Calculated properties

Within BEEF-vdW, Co2 Ni2 Ru3 (space group #8) (remark: another spin order may be lower) is found to have a magnetic moment of 1.74 μB per formula unit.

Within r²SCAN, Hf2 Si2 Zr1 (space group #127) is found to have a magnetic moment of 0.00 μB per formula unit.

La4 Ru1 (space group #141) was studied in r²SCAN, where its magnetic moment equals 0.00 μB per formula unit.

Within r²SCANh, Bi7 La1 O28 Si8 (space group #5) is found to have a magnetic moment of 0.00 μB per formula unit.

Within r²SCAN+rVV10, Bi1 F7 Ru1 (space group #14) (remark: the magnetic order is undecided) is found to have a magnetic moment of 0.00 μB per formula unit.

Within optB86b-vdW, Hf2 Te2 Ti1 (space group #139) (remark: the magnetic order is undecided) is found to have a magnetic moment of 0.00 μB per formula unit.

Fe1 Ge1 Mg1 (space group #62) was studied in r²SCAN, where its magnetic moment equals 0.00 μB per formula unit.

tetragonal Mn₂Sb (space group #129) was studied in rVV10, where its magnetic moment equals 0.00 μB per formula unit.

Mg1 Ni2 Rh3 Y3 (space group #107) was studied in r²SCAN (remark: the magnetic order is undecided), where its magnetic moment equals 0.62 μB per formula unit.

Within r²SCAN, As2 Ge1 S4 Zn5 (space group #115) is found to have a magnetic moment of 0.00 μB per formula unit.

Co3 N1 (space group #187) was studied in r²SCAN-L (remark: another spin order may be lower), where its magnetic moment equals 3.70 μB per formula unit.

Cr9 Sc2 Y1 (space group #166) was studied in PBE, where its magnetic moment equals 0.00 μB per formula unit.